PBEsol run on monoclinic Pb6S2SeTe3 (space group C2/m), +1.5% biaxial strain in the (001) plane finished: mean atomic volume = 30.2 Å^3/atom
r2SCAN+rVV10 with HSE06 band edges run on face-centered cubic Pt(111) on top of tetragonal Sr4P2O(101) (remark: this method failed a lab check: a barrier's change between two metals on one substrate) finished: n-type SBH = 0.101 eV, p-type SBH = 1.80 eV
r²SCAN run on triclinic BiY3O7 (space group P-1) finished: αe = 2.31, electron polaron binding energy Ep = 143 meV, electron polaron effective mass = 1.3 m0, average energy of the polar longitudinal-optic modes = 60 meV
r²SCAN run on monoclinic Ta2Ti3C4 (space group C2/m), (31-2) facet finished: surface formation energy = 2.01 J/m^2
SOGGA run on GaAlP2 (space group R-3m), +2% biaxial strain in the (0001) plane finished: mean atomic volume = 21.1 Å^3/atom
r²SCAN run on orthorhombic WMg3N4 (space group Pmn2_1) finished: computed volume deformation potential of the minimum direct band gap = -2.34 eV, inverse volume compressibility = 128 GPa
r²SCAN run on MgNiIn2 (space group Cmcm) finished: Im ε_inter at ħω = 0.5 eV = 65, Im ε_inter at ħω = 0.75 eV = 45, Im ε_inter at ħω = 1 eV = 32, Im ε_inter at ħω = 1.25 eV = 19, Im ε_inter at ħω = 1.5 eV = 17, Im ε_inter at ħω = 2 eV = 23
r2SCAN with HSE06 band edges run on In3AlO6 (space group R-3), In on Al's site, site 3b at 0 0 0.5, in the growth that favours it most finished: defect formation energy ΔHD,q (q = 0, EF = EV) = 0.44 eV
r²SCAN run on tetragonal RhCo4Fe3 (space group P4/mmm) finished: density of electronic states at εF = 0.72 per eV per atom
r2SCAN+rVV10 run on triclinic C32H16GeI2N8 (space group P-1) finished: principal component of the electric field gradient at the germanium site = 4.05 ×10²¹ V/m², η of the EFG at Ge = 0.33, magnitude of the Ge quadrupole coupling constant = 19.2 MHz, frequency of the uppermost Ge NQR line = 3.17 MHz, principal component of the electric field gradient at the iodine site = 49.1 ×10²¹ V/m², η of the EFG at I = 0.03
LDA run on tetragonal Zn2Pd2Ca (space group I4/mmm) finished: computed bandgap = 0.00 eV
PBEsol run on FeIr3 (space group P63/mmc), on the lattice of MoIr3 (remark: doubtful) finished: D(E) averaged from about 0.2 eV below to about 0.2 eV above EF = 1.223 states/eV per atom
r²SCAN run on monoclinic AgPtMg (space group C2/m) finished: density of electronic states at εF = 0.28 per eV per atom
r²SCAN run on cubic Ni6La12Si (space group Im-3) finished: real part of the dielectric function at 633 nm = -4.5, ε″(633 nm) = 17
r2SCAN with HSE06 band edges run on triclinic BaP8 (space group P-1), substitutional Si impurity at the P site, site 2i at 0.1 0.73 0.96 finished: ZPL energy for electron capture by the 0 charge state = 0.95 eV, lattice relaxation energy for electron capture by the 0 charge state = 0.24 eV, average phonon energy ⟨ħω⟩ for electron trapping at a defect of charge 0 = 28 meV, Huang–Rhys factor S (lower bound, electron capture, q = 0) = 8.7, classical barrier height Eb for radiationless electron capture at defect charge 0 = 0.52 eV, luminescence peak if a centre of charge 0 captures an electron radiatively = 0.71 eV
r2SCAN+rVV10 run on hexagonal WC(10-10)/hexagonal CdSe(11-20) (remark: this method failed a lab check: work of separation) finished: ideal work of separation (W_sep) = 0.75 J/m^2
r2SCAN+rVV10 run on cubic GaP(110)/tetragonal Bi2O2Se(103) finished: ideal work of separation (W_sep) = 0.80 J/m^2, closest atomic contact across the interface = 1.65 Å, interface dipole = 0.81 eV
r2SCAN with spin–orbit coupling run on tetragonal In2CuAgSe4 (space group I-4) (remark: The undoped crystal's own electrons and holes change the coefficient by 10 μV/K or more up to 10¹⁸ per cm³ at 300 K, up to 10¹⁹ at 600 K and up to 10²⁰ at 900 K, and the second set's often at heavier doping and lower temperature too. Those values, of which some even have their sign reversed, hang on the gap, and on giving electrons and holes the same relaxation time. r2SCAN usually makes a gap too narrow. HSE06 gives these bands a gap of 0.77 eV) finished: intrinsic electrical conductivity divided by the relaxation time at 300 K = 0.12 ×10¹⁸ per Ω m s, intrinsic electrical conductivity divided by the relaxation time at 600 K = 0.80 ×10¹⁸ per Ω m s, intrinsic electrical conductivity divided by the relaxation time at 900 K = 2.0 ×10¹⁸ per Ω m s
HSE06 run on cubic Cs3SbO3 (space group P2_13), (110) facet, O termination above CsO2, from the bulk band edges finished: surface electron affinity = 0.25 eV
r2SCAN+rVV10 run on rhombohedral Sb2TeS2 (space group R-3m) finished: bulk/shear modulus ratio = 1.71, longitudinal speed of sound = 3.39 km s⁻¹, transverse acoustic velocity = 1.94 km s⁻¹, average speed of sound = 2.16 km s⁻¹, θ_Debye = 214 K, minimum lattice contribution to the thermal conductivity = 0.45 W/m-K
r2SCAN+U run on monoclinic VTaO4 (space group C2/m), (010) facet, half a plane of VTaO4 termination above VTaO4, from the bulk band edges finished: surface electron affinity = 3.51 eV
r²SCAN run on tetragonal SnMnBiO6 (space group P4_2nm), (100) facet, O termination above 2 O, BiMnSn, 2 O, O, O, 2 O, BiMnSn and 2 O finished: out-of-plane displacement of outer oxygen atoms (positive away from the slab centre) = 0.10 Å
r²SCAN run on monoclinic IrSiSe (space group P2_1/c), at 300 K finished: 3rd-order/2nd-order force ratio in percent for thermal displacements with classical statistics = 12, 100 × τ_4ph⁻¹/τ_total⁻¹ for heat-carrying modes = 2, off-diagonal contribution to lattice thermal conductivity in percent = 0.00
r2SCAN with spin–orbit coupling run on double perovskite strontium gallium tantalate (space group Fm-3m) finished: spin-orbit split-off energy = 0.018 eV, valence-band spin-splitting energy = 0.00 meV, valence-band spin-splitting strength αv = 0.00 eV Å, CB split-off energy = 0.35 eV, energy separation of the spin-split conduction bands = 0.00 meV
PBEsol run on PtSnSe (space group Pca21) (remark: doubtful: the gap is so narrow that the bands may be inverted) finished: hole conductivity effective mass (directional harmonic mean) = 0.352 m0
r²SCAN run on hexagonal AuPdLa (space group P-62m) finished: mean Bader atomic volume of lanthanum = 20.9 Å³, mean Bader atomic volume of palladium = 21.4 Å³, mean Bader atomic volume of gold = 25.2 Å³
MS-B86bl run on monoclinic ordered Sc0.375Ga0.125Al0.5N (space group Cm) finished: electron effective mass m* = 0.33 m0
r²SCAN run on orthorhombic B6O3N4 (space group Fdd2) finished: computed bandgap = 4.95 eV
PBEsol run on CaIn2O4 (space group Fd-3m), -1.2% biaxial strain in the (001) plane finished: E_strained − E_unstrained = 1.416 meV atom⁻¹, average in-plane normal stress (+ tensile, − compressive) = -1.352 GPa
r2SCAN with spin–orbit coupling run on rhombohedral gallium(II) telluride (GaTe) (space group R3m), p-type transport (remark: The undoped crystal's own electrons and holes change the coefficient by 10 μV/K or more up to 10¹⁸ per cm³ at 600 K and up to 10¹⁹ at 900 K, and the second set's often at heavier doping and lower temperature too. Those values hang on the gap, and on giving electrons and holes the same relaxation time. r2SCAN usually makes a gap too narrow. HSE06 gives these bands a gap of 0.87 eV) finished: maximum S²σ/τ at 300 K = 3.0 ×10¹⁰ W/(m K² s), maximum S²σ/τ at 600 K = 8.2 ×10¹⁰ W/(m K² s), maximum S²σ/τ at 900 K = 15 ×10¹⁰ W/(m K² s)
r²SCAN run on tetragonal AlTi4Si7 (space group I-4m2) finished: average Ti Bader charge = 1.23 e, average Al Bader charge = 1.28 e, average Si Bader charge = -0.88 e
HSE06 run on ZrSiO4 (space group I41/amd), Si vacancy (remark: v_Si can rearrange into a lower defect) finished: metastable (-2/-3) level relative to the valence band maximum = 2.75 eV, metastable (-2/-3) level's depth below the conduction band minimum = 3.71 eV, metastable (-3/-4) level relative to the valence band maximum = 2.77 eV, metastable (-3/-4) level's depth below the conduction band minimum = 3.68 eV